| formula | symmetry | method | result |
|---|---|---|---|
| orthorhombic TiEr2S5 | Pnma, orthorhombic | r2SCAN+rVV10 | volume of the conventional unit cell (32 atoms) 598.1 Å³ |
| monoclinic ordered Mg0.25Zn0.5Cd0.25S0.75Se0.25 | Cm, monoclinic | PBEsol | volume of the conventional unit cell (16 atoms) 352.9 Å³ |
| KC3O5N4H | P-1 | r2SCAN+rVV10 | volume of the conventional unit cell (Z = 2) 330.4 Å³; volume per atom 11.80 Å³ |
| Sr4AuCd3 | Pmm2 | SevenNet-0 (machine-learned potential) | volume of the conventional unit cell 275.5 Å³; number of formula units Z 1; volume per atom 34.43 Å³ |
| orthorhombic Al2Pd7Si2 | Imm2, orthorhombic | r2SCAN | volume of the conventional unit cell 320.5 Å³; number of formula units Z 2 |
| orthorhombic CSi3 | Pmmn, orthorhombic | MS-B86bl | volume of the conventional unit cell (8 atoms) 119.7 Å³ |
| monoclinic ordered Ge0.75Si0.25O2 | C2/m, monoclinic | PBEsol+D3 | volume of the conventional unit cell 218.7 Å³; number of atoms in the cell 24 |
| hexagonal W2TaN3 | P-6m2, hexagonal | PET-OMat-S (machine-learned potential) | volume of the conventional unit cell 63.50 Å³; number of atoms in the cell 6; volume per atom 10.58 Å³ |